{"compound": "ZrHf3S8", "space_group": "R-3m", "system": "F replacing S, site 18h at 0.17 0.83 0.09", "method": "HSE06", "(+/0) level relative to the valence band maximum [eV]": 1.68, "(+/0) level's depth below the conduction band minimum [eV]": 0.02}
{"compound": "tin(IV) iodate", "space_group": "P-1", "system": "F replacing O, site 2i at 0.27 0.14 0.55", "method": "DD-RSH-CAM", "(+/-) level relative to the valence band maximum [eV]": 3.51, "(+/-) level's depth below the conduction band minimum [eV]": 1.96}
{"compound": "barium metatantalate", "space_group": "P-31m", "system": "Dy replacing Ba", "method": "HSE06", "remark": "4f levels left out", "(+/-) level relative to the valence band maximum [eV]": 4.70, "(+/-) level's depth below the conduction band minimum [eV]": 1.24, "(-/3-) level relative to the valence band maximum [eV]": 4.94, "(-/3-) level's depth below the conduction band minimum [eV]": 1.00}
{"compound": "ScCoSm2O6", "space_group": "P2_1/c", "system": "vacancy on the Sm sublattice", "method": "HSE06", "remark": "4f levels left out", "(2-/3-) level relative to the valence band maximum [eV]": 1.45, "(2-/3-) level's depth below the conduction band minimum [eV]": 2.85}
{"compound": "pyrite-type CdS2", "space_group": "Pa-3", "system": "Cl replacing S", "method": "HSE06", "remark": "further charges may be stable", "(+/0) level relative to the valence band maximum [eV]": 0.22, "(+/0) level's depth below the conduction band minimum [eV]": 1.98, "(0/-) level relative to the valence band maximum [eV]": 0.43, "(0/-) level's depth below the conduction band minimum [eV]": 1.77}
{"compound": "m-hafnium oxide", "system": "defect pair of a Cu interstitial and Ca replacing Hf", "method": "r2SCAN", "(+/0) level relative to the valence band maximum [eV]": 0.80, "(0/-) level relative to the valence band maximum [eV]": 2.27, "(-/3-) level relative to the valence band maximum [eV]": 4.35}
{"compound": "BeZnSi2N4", "space_group": "I-4", "system": "Al replacing Be", "method": "DD-RSH-CAM", "(+/0) level relative to the valence band maximum [eV]": 5.52, "(+/0) level's depth below the conduction band minimum [eV]": 0.07}
{"compound": "sulvanite copper niobium sulfide", "system": "Nb antisite on the Cu site", "method": "HSE06", "(+/0) level relative to the valence band maximum [eV]": 1.06, "(+/0) level's depth below the conduction band minimum [eV]": 1.57, "(0/-) level relative to the valence band maximum [eV]": 2.17, "(0/-) level's depth below the conduction band minimum [eV]": 0.46}
{"compound": "antifluorite potassium telluride", "system": "vacancy on the Te sublattice", "method": "r²SCAN+rVV10 with HSE06 band edges", "remark": "further charges may be stable", "(2+/+) level relative to the valence band maximum [eV]": 0.89, "(2+/+) level's depth below the conduction band minimum [eV]": 2.11, "(+/0) level relative to the valence band maximum [eV]": 2.15, "(+/0) level's depth below the conduction band minimum [eV]": 0.84}
{"compound": "w-aluminum nitride", "system": "defect pair of Zn replacing Al and Hf replacing Al", "method": "PBE0", "(+/0) level relative to the valence band maximum [eV]": 0.77, "(0/-) level relative to the valence band maximum [eV]": 5.76}
{"compound": "silicon oxide phosphate", "space_group": "R-3", "system": "vacancy on the O sublattice, site 18f at 0.06 0.21 0.96", "method": "DD-RSH-CAM", "(2+/0) level relative to the valence band maximum [eV]": 5.03, "(2+/0) level's depth below the conduction band minimum [eV]": 5.88, "(0/-) level relative to the valence band maximum [eV]": 9.40, "(0/-) level's depth below the conduction band minimum [eV]": 1.51, "(-/2-) level relative to the valence band maximum [eV]": 10.06, "(-/2-) level's depth below the conduction band minimum [eV]": 0.85}
{"compound": "AgBaAs", "space_group": "P6_3/mmc", "system": "Ag antisite on the Ba site", "method": "HSE06", "(0/-) level relative to the valence band maximum [eV]": 0.00, "(0/-) level's depth below the conduction band minimum [eV]": 0.69}
{"compound": "Ga4CdAs4S", "space_group": "R3m", "system": "N replacing S", "method": "HSE06", "(0/-) level relative to the valence band maximum [eV]": 0.04, "(0/-) level's depth below the conduction band minimum [eV]": 1.20}
{"compound": "antipolar orthorhombic zirconia", "system": "Cr replacing Zr", "method": "r²SCAN with HSE06 band edges", "(-/2-) level relative to the valence band maximum [eV]": 4.50, "(-/2-) level's depth below the conduction band minimum [eV]": 0.88}
{"compound": "Ba3HfF10", "space_group": "Cmcm", "system": "F vacancy, site 8f at 0 0.4 0.04", "method": "r²SCAN with HSE06 band edges", "(+/0) level relative to the valence band maximum [eV]": 7.54, "(+/0) level's depth below the conduction band minimum [eV]": 1.41, "(0/-) level relative to the valence band maximum [eV]": 8.45, "(0/-) level's depth below the conduction band minimum [eV]": 0.50}
{"compound": "Ca2Ba3Si2N6", "space_group": "C2/c", "system": "Ba antisite on the Ca site", "method": "HSE06", "(0/-) level relative to the valence band maximum [eV]": 2.57, "(0/-) level's depth below the conduction band minimum [eV]": 0.07}
{"compound": "RuPS", "space_group": "P2_1/c", "system": "Cl replacing S", "method": "HSE06", "(+/0) level relative to the valence band maximum [eV]": 0.57, "(+/0) level's depth below the conduction band minimum [eV]": 0.66, "(0/-) level relative to the valence band maximum [eV]": 0.95, "(0/-) level's depth below the conduction band minimum [eV]": 0.29}
{"compound": "AlMgLa3S7", "space_group": "P6_3", "system": "Zr replacing La", "method": "HSE06", "(+/0) level relative to the valence band maximum [eV]": 2.21, "(+/0) level's depth below the conduction band minimum [eV]": 1.16, "(0/-) level relative to the valence band maximum [eV]": 3.09, "(0/-) level's depth below the conduction band minimum [eV]": 0.28}
{"compound": "15R-silicon carbide", "space_group": "R3m", "system": "Si interstitial", "method": "r²SCAN with HSE06 band edges", "remark": "further charges may be stable", "(4+/2+) level relative to the valence band maximum [eV]": 1.19, "(4+/2+) level's depth below the conduction band minimum [eV]": 1.66, "(2+/0) level relative to the valence band maximum [eV]": 2.44, "(2+/0) level's depth below the conduction band minimum [eV]": 0.42}
{"compound": "BeCd4Se5", "space_group": "I-4", "system": "In replacing Cd", "method": "DD-RSH-CAM", "(+/0) level relative to the valence band maximum [eV]": 2.42, "(+/0) level's depth below the conduction band minimum [eV]": 0.02}
{"compound": "zincblende zinc sulfide", "space_group": "F-43m", "system": "Zn antisite on the S site", "method": "r²SCAN with HSE06 band edges", "(2+/+) level relative to the valence band maximum [eV]": 1.74, "(2+/+) level's depth below the conduction band minimum [eV]": 1.63, "(+/0) level relative to the valence band maximum [eV]": 2.06, "(+/0) level's depth below the conduction band minimum [eV]": 1.31}
{"compound": "ScCuSrSe2S", "space_group": "Cmcm", "system": "H interstitial", "method": "HSE06", "(+/-) level relative to the valence band maximum [eV]": 1.19, "(+/-) level's depth below the conduction band minimum [eV]": 0.43}
{"compound": "CuYBaTe3", "space_group": "Cmcm", "system": "Ba antisite on the Y site", "method": "HSE06", "(0/-) level relative to the valence band maximum [eV]": 0.02, "(0/-) level's depth below the conduction band minimum [eV]": 1.14}
{"compound": "Cd4Te3Se", "space_group": "R3m", "system": "N replacing Se", "method": "r²SCAN+rVV10 with HSE06 band edges", "(0/-) level relative to the valence band maximum [eV]": 0.07, "(0/-) level's depth below the conduction band minimum [eV]": 1.12}
{"compound": "ScBa2O3F", "space_group": "I4mm", "system": "Cl replacing O, site 2a at 0 0 0.48", "method": "r²SCAN with HSE06 band edges", "remark": "further charges may be stable", "(+/0) level relative to the valence band maximum [eV]": 4.80}
{"compound": "In8As7P", "space_group": "F-43m", "system": "Mg replacing In, site 16e at 0.62 0.62 0.62", "method": "HSE06", "(0/-) level relative to the valence band maximum [eV]": 0.03, "(0/-) level's depth below the conduction band minimum [eV]": 0.51}
{"compound": "In4Se3", "space_group": "Pnnm", "system": "As on Se's site, site 4g at 0.35 0.1 0", "method": "r²SCAN+rVV10 with HSE06 band edges", "(0/-) level relative to the valence band maximum [eV]": 0.01, "(0/-) level's depth below the conduction band minimum [eV]": 0.59}
{"compound": "tetradymite-type Sb2Te2Se", "space_group": "R-3m", "system": "Se on Sb's site", "method": "r²SCAN+rVV10 with HSE06 band edges", "(0/-) level relative to the valence band maximum [eV]": 0.00, "(0/-) level's depth below the conduction band minimum [eV]": 0.34}
{"compound": "InBi2AgS5", "space_group": "Cmc2_1", "system": "vacancy on the Bi sublattice, site 4a at 0 0.35 0.28", "method": "r²SCAN with HSE06 band edges", "remark": "further charges may be stable", "(+/-) level relative to the valence band maximum [eV]": 0.56, "(+/-) level's depth below the conduction band minimum [eV]": 1.30, "(-/3-) level relative to the valence band maximum [eV]": 0.66, "(-/3-) level's depth below the conduction band minimum [eV]": 1.20}
{"compound": "Zn4P6S18", "space_group": "C2/m", "system": "vacancy on the S sublattice, site 4i at 0.4 0 0.12", "method": "r²SCAN+rVV10 with HSE06 band edges", "remark": "further charges may be stable; From another starting structure this defect rearranged the whole cell, so a lower form exists, its energies are upper limits, and its levels may be wrong", "(0/-) level relative to the valence band maximum [eV]": 2.19, "(0/-) level's depth below the conduction band minimum [eV]": 0.58, "(-/2-) level relative to the valence band maximum [eV]": 2.23, "(-/2-) level's depth below the conduction band minimum [eV]": 0.54}
{"compound": "amorphous O0.6667Hf0.1667Si0.1667", "system": "Fe replacing Hf, mean over sites", "method": "HSE06", "remark": "this method failed its lab check; a learned potential made the glass", "(2-/3-) level relative to the valence band maximum [eV]": 5.85, "(2-/3-) level's depth below the conduction band minimum [eV]": 0.09, "(+/-) level relative to the valence band maximum [eV]": 1.23, "(+/-) level's depth below the conduction band minimum [eV]": 4.71}
{"compound": "Al2BaTe4", "space_group": "P4/nbm", "system": "Al interstitial", "method": "r²SCAN+rVV10 with HSE06 band edges", "remark": "further charges may be stable", "(2+/+) level relative to the valence band maximum [eV]": 0.22, "(2+/+) level's depth below the conduction band minimum [eV]": 2.03}